DFT results

pyrite-type ZnO$_2$ by r2SCAN meta-GGA → Zn root mean square displacement (1D RMSD) at 0 K 0.041 Å, O root mean square displacement (1D RMSD) at 0 K 0.054 Å
CrSc$_2$C$_3$ (Pbam, no. 55) by r2SCAN meta-GGA → μ_0M_s 0.19 T, P(E$_F$) 15 %
AgTaZr (P4/nmm, no. 129) by HSE06 hybrid DFT (remark: doubtful: it includes the strain energy of another functional's geometry) → formation energy per atom -0.04 eV per atom
Ga$_2$MnS$_4$ (R3m, no. 160), two-dimensional (2D) nanosheet, 1 layer thick by rev-vdW-DF2 → cleavage energy 0.40 J/m²